First-principles data

crystal	space group	functional	remark	theoretical VBM–CBM gap [eV]
fergusonite ErTaO₄	C2/c	HSE	4f levels left out	5.8
h-W₂N₃	-	HISS+SOC	-	0.0